Calculated properties

formula	symmetry	case	theory	remark	E$_{vac}$ − E$_{VBM}$ [eV]
Na$_4$P$_4$O$_8$N$_4$H$_4$·2H$_2$O(10$\bar{1}$) surface	C2/c, no. 15	terminated by H over H, NaO and O, from the bulk band edges	r2SCAN	-	6.29
Y$_5$GaS$_9$(001) surface	P$\bar{1}$, no. 2	terminated by S over S and Y, from the bulk band edges	HSE06	-	6.35
CsHoTe$_2$(0001) surface	R$\bar{3}$m, no. 166	-	r²SCAN+rVV10	4f levels left out	1.52
YScN$_2$(001) surface	P4/mmm, no. 123	terminated by ScN over YN, from the bulk band edges	HSE06	-	4.70